Calculated properties

Within r²SCAN, tetragonal Ba3PbF8 (space group I4/mmm) is found to have an electron mass (in the ab plane) of 1.6 m_e and an electron mass (along c) of 1.1 m_e.